CuScSnSe₃ (copper scandium tin selenide) in P2₁/m by hybrid DFT (HSE06) → theoretical energy gap 1.37 eV